First-principles data

1. SrB4S7 (space group Pmn2_1, #31): DFT-HSE06 conventional cell volume (Z = 2) 384.7 Å³
2. Zr2C3 (space group Cmcm, #63): DFT-PBEsol volume of the unit cell 226.0 Å³, number of formula units Z 4
3. K2CuIn3Se6 (space group C2/c): HSEsol volume of the unit cell 2760 Å³, number of atoms in the cell 96
4. Hf2Se (space group P63/mmc): DFT-HSE06 unit-cell volume 125.2 Å³, number of formula units Z 2
5. ordered Mg0.25Cd0.25Zn0.5O (space group Cm, #8): PW91 cell volume V (16 atoms) 214.3 Å³
6. ordered CdSe0.2Te0.8 (space group R3m, #160): DFT-PBE cell volume (hexagonal axes) 1057 Å³, number of atoms in the cell 30, volume per atom 35.24 Å³
7. CaGe2S2 (space group P-3m1, #164): r²SCAN+rVV10 cell volume V 336.0 Å³, number of atoms in the cell 15, volume per atom 22.40 Å³
8. CsAgO (space group Cmcm, #63): r²SCAN+rVV10 unit-cell volume (Z = 4) 347.0 Å³
9. TaNi6As (space group P4/mmm, #123): MACE-MPA-0 (machine-learned potential) conventional cell volume 96.84 Å³, number of atoms in the cell 8
10. V2Se (space group P4/nmm, #129): r²SCAN+D3(BJ) unit cell volume 92.70 Å³, number of atoms in the cell 6, volume per atom 15.45 Å³
11. RbMoO3Cl (space group P2_1/m, #11): DFT-r2SCAN unit-cell volume 275.8 Å³, number of atoms in the cell 12
12. Mg8Ag6Sn (space group R-3): DFT-r2SCAN volume of the unit cell (hexagonal axes) 942.8 Å³, number of formula units Z 3
13. tetraiodosilane (SiI4) (space group I-42m, #121): PET-MAD-S 1.6+D3(BJ) (machine-learned potential) volume of the conventional unit cell 421.2 Å³, number of formula units Z 2
14. C10H4Cl5NO2S (space group P-1, #2): r²SCAN+D3(BJ) cell volume (Z = 2) 690.8 Å³
15. NaCl-type protactinium monocarbide: DFT-PBEsol cell volume (Z = 4) 127.3 Å³, volume per atom 15.91 Å³
16. boron nitride (BN) (space group F-43m, #216): DFT-PBEsol unit-cell volume 46.83 Å³, number of formula units Z 4